According to PBE0, NaLi2Cl3 (space group Cmc21) has a DFT-PBE0 energy gap Eg of 7.39 eV. According to PBE0, SnBH3S (space group P3m1) has a DFT-PBE0 energy gap Eg of 2.75 eV.